Compound & Method & Remark & Result \\
\hline
tetragonal MgF$_{2}$ (110)/orthorhombic NaAlF$_{4}$ (010) heterostructure & r2SCAN+rVV10 with HSE06 band edges & - & valence band step from NaAlF$_{4}$ to MgF$_{2}$ -1.90 eV; conduction band step from NaAlF$_{4}$ to MgF$_{2}$ -1.56 eV \\
cubic BeS (110)/cubic IrP$_{3}$ (110) heterostructure & r2SCAN+rVV10 with HSE06 band edges & - & valence band step from IrP$_{3}$ to BeS -2.74 eV; conduction band step from IrP$_{3}$ to BeS 0.641 eV \\
P3121 Te(10-10) on Pnnm RuSb2(010), fit 2 & r2SCAN+rVV10 with HSE06 band edges & - & valence band step from RuSb$_{2}$ to Te 0.289 eV; conduction band step from RuSb$_{2}$ to Te 0.179 eV \\
tetragonal HfO$_{2}$ (001)/tetragonal BaTiO$_{3}$ (100) heterostructure & r2SCAN+rVV10 with HSE06 band edges & - & valence band step from BaTiO$_{3}$ to HfO$_{2}$ -0.94 eV; conduction band step from BaTiO$_{3}$ to HfO$_{2}$ 2.08 eV \\
scheelite-type CaZnF$_{4}$ (112)/fluorite CaF$_{2}$ (111) heterostructure & r2SCAN+rVV10 with HSE06 band edges & - & valence band step from CaF$_{2}$ to CaZnF$_{4}$ 0.605 eV; conduction band step from CaF$_{2}$ to CaZnF$_{4}$ -1.06 eV \\
orthorhombic Bi$_{2}$TeO$_{6}$ (110)/orthorhombic BaI$_{2}$ (001) heterostructure & r2SCAN+rVV10 with HSE06 band edges & - & valence band step from BaI$_{2}$ to Bi$_{2}$TeO$_{6}$ -1.26 eV; conduction band step from BaI$_{2}$ to Bi$_{2}$TeO$_{6}$ -2.19 eV \\
cubic ScNiBi (110)/tetragonal InGaSb$_{2}$ (100) [zincblende (110)] heterostructure & r2SCAN+rVV10 with HSE06 band edges & - & valence band step from InGaSb$_{2}$ to ScNiBi 0.50 eV; conduction band step from InGaSb$_{2}$ to ScNiBi 0.60 eV \\
chalcopyrite MgGeP$_{2}$ (110)/tetragonal AgAlS$_{2}$ (110) heterostructure, fit 3 & r2SCAN+rVV10 & this method missed its lab check & valence band step from AgAlS$_{2}$ to MgGeP$_{2}$ 0.75 eV; conduction band step from AgAlS$_{2}$ to MgGeP$_{2}$ -0.09 eV \\